Computed values

Au4Ge2Bi3 [P-1, no. 2] was studied in r²SCAN, where its E_hull equals 77 meV/atom, its cohesive energy per atom equals 3.08 eV per atom, its DOS at E_F equals 0.38 per eV per atom, its unrenormalised electronic heat capacity coefficient equals 8.10 mJ/(mol K²), its crystal density equals 12.57 g cm⁻³ and its formation energy per atom including spin-orbit coupling equals 0.091 eV per atom.

Within r²SCAN, La2Rh2H5 [Imma] is found to have an E_hull of 27 meV/atom, a cohesive energy per atom of 4.01 eV per atom, a DOS at E_F of 0.34 per eV per atom, an unrenormalised electronic heat capacity coefficient of 7.20 mJ/(mol K²) and a crystal density of 7.58 g cm⁻³.

CoGa2 [I4/mmm, no. 139] was studied in r²SCAN, where its E_hull equals 67 meV/atom, its cohesive energy per atom equals 3.61 eV per atom, its DOS at E_F equals 0.39 per eV per atom, its unrenormalised electronic heat capacity coefficient equals 2.76 mJ/(mol K²) and its crystal density equals 7.44 g cm⁻³.

Within r²SCAN, Hf4Bi2SbAs [P-3m1] is found to have an E_hull of 52 meV/atom, a cohesive energy per atom of 4.96 eV per atom, a DOS at E_F of 0.28 per eV per atom, an unrenormalised electronic heat capacity coefficient of 5.36 mJ/(mol K²), a crystal density of 11.63 g cm⁻³ and a formation energy per atom including spin-orbit coupling of -0.525 eV per atom.

NbV2W3 [C2/m, no. 12] was studied in r²SCAN, where its E_hull equals 58 meV/atom, its cohesive energy per atom equals 6.64 eV per atom, its DOS at E_F equals 0.78 per eV per atom, its unrenormalised electronic heat capacity coefficient equals 11.04 mJ/(mol K²), its crystal density equals 13.46 g cm⁻³ and its formation energy per atom including spin-orbit coupling equals -0.019 eV per atom.

NiCrN2 [I-42d, no. 122] was studied in r²SCAN, where its E_hull equals 106 meV/atom, its cohesive energy per atom equals 4.76 eV per atom, its DOS at E_F equals 0.28 per eV per atom, its unrenormalised electronic heat capacity coefficient equals 2.64 mJ/(mol K²) and its crystal density equals 5.60 g cm⁻³.

BiPt2Te3 [P-3m1, no. 164] was studied in r2SCAN+rVV10, where its E_hull equals 4 meV/atom, its cohesive energy per atom equals 4.11 eV per atom, its DOS at E_F equals 0.40 per eV per atom, its unrenormalised electronic heat capacity coefficient equals 5.70 mJ/(mol K²), its crystal density equals 10.71 g cm⁻³ and its formation energy per atom including spin-orbit coupling equals -0.371 eV per atom.

NiZn [C2/m, no. 12] was studied in r²SCAN, where its E_hull equals 68 meV/atom, its cohesive energy per atom equals 3.25 eV per atom, its DOS at E_F equals 0.47 per eV per atom, its unrenormalised electronic heat capacity coefficient equals 2.24 mJ/(mol K²) and its crystal density equals 8.83 g cm⁻³.